We ran r2SCAN on Ho3Ir [Pnma] and found that its cell volume V is 416.2 Å³ and its number of atoms in the cell is 16.
We ran r2SCAN on LiVH4 [P4/mmm] and found that its unit cell volume (Z = 1) is 41.34 Å³ and its volume per atom is 6.890 Å³.
We ran r2SCAN on TiIrSi [Pnma] and found that its volume of the conventional unit cell (Z = 4) is 173.5 Å³ and its volume per atom is 14.46 Å³.
When CsCl-type TaMo is calculated with PET-OMat-S (machine-learned potential), the volume of the conventional unit cell (Z = 1) is 33.69 Å³ and the volume per atom is 16.85 Å³.